Computed values

Crystal, Space group, Case, Functional, Spin-orbit-corrected transition energy of the lowest dipole-allowed exciton [eV]
Sr2InO(OH)3, R3m, gap: G0W0, "the Bethe-Salpeter equation (on r2SCAN's bands, from G0W0's gap), with any spin-orbit correction", 2.59